Simulation summary

- BeIn2Cl4 (space group I-42m): r²SCAN+rVV10 shifted to the HSE06 gap ideal solar cell efficiency η (thickness L = 0.5 μm, direct absorption) 18.1 %